First-principles data

ordered In1.5Ga0.5O3 (space group Ia-3), antisite indium on the gallium sublattice (In_Ga), under the most favorable growth conditions for the defect | r2SCAN with HSE06 band edges (remark: Its formation energy is below zero at every Fermi level, so either the crystal takes up this defect in bulk, or a competing phase that would limit it isn't listed) | defect formation energy at mid-gap -0.27 eV
melt-quenched amorphous Al–Si–O (25 at.% Al, 12.5 at.% Si and 62.5 at.% O), oxygen self-interstitial (O_i), averaged over sites | HSE06 (remark: this method failed its lab check; a learned potential made the glass; HSE06 spreads holes too much in silica) | Hubbard correlation energy U_eff of the center with charge 0 1.36 eV | Hubbard correlation energy U_eff of the center with charge -1 -0.47 eV
Sn4Cd3PbSe2Te6 (space group Pm) | PET-OMAD-S (machine-learned potential) | formation energy per atom -0.33 eV per atom
InAl2As3 (space group Imm2), -3.6% biaxial strain parallel to (001) | r2SCAN | V/N 23.6 A^3/atom
AgCuIn2Te4 (space group I-4), T/K = 300 | r2SCAN+rVV10 | median mean free path of heat-carrying phonons 110 nm | median group speed of heat-conducting phonon modes 1.7 km/s | median relaxation time τ of the heat carriers 53 ps
ThNp3S4 (space group Cmmm) | r2SCAN | density of states at the Fermi energy including spin-orbit interaction 0.48 per eV per atom
LiIrSe2 (space group R-3m), -3% biaxial strain parallel to (11-20) | HSE06 | theoretical smallest valence-to-conduction band gap at the same k-point 1.718 eV
Sc2PdAl6 (space group P-3m1) | PBEsol | formation energy per atom -0.50 eV per atom
Sr5Ca3Mn5Ti3O24 (space group P1) | r2SCAN+U | C45 -0.6 GPa | C46 -3.8 GPa | C56 -0.7 GPa
BeHgS2 (space group Cm) | MACE-MPA-0 (machine-learned potential) (remark: without LO-TO splitting) | highest optical phonon frequency at Γ 495 cm-1
I4/mmm Ba2SnO4(001) on Ima2 Ba2In2O5(100) | r2SCAN+rVV10 with HSE06 band edges | ΔE_v (film relative to the substrate) -2.21 eV | ΔE_c (film relative to the substrate) 0.0302 eV
Zr5S4 (space group I4/m) | r2SCAN | R(450 nm) 42 % | R(550 nm) 44 % | R(633 nm) 49 % | R(650 nm) 50 %
La2O2(O2) (space group Amm2) | r2SCAN | frequency of the most intense IR-active phonon 319 cm-1 | integrated intensity of the strongest infrared absorption band 1158 km/mol | combined IR intensity of all vibrational modes 4088 km/mol | frequency of the highest polar LO mode 843 cm-1
amorphous In72Zn28 oxide | r2SCAN+rVV10 (remark: a learned potential made the glass) | Cahill–Pohl κ_min at room temperature 0.87 W m-1 K-1 | Cahill-Pohl lower limit to the thermal conductivity at high T 0.96 W m-1 K-1 | longitudinal sound speed c_L 4.85 km/s | shear-wave velocity V_S 2.38 km/s
(112)-oriented BaLa2MnS5 surface (space group I4/mcm), half a plane of Mn2S2 termination above S, from the bulk band edges | HSE06 | E_vac − E_CBM 3.47 eV
Ca3AlAs3 (space group Pnma), T/K = 300 | r2SCAN | median v_g of heat-carrying phonons along the κ_max direction 1.8 km/s | median relaxation time of heat-carrying phonons along the highest-κ direction 6.0 ps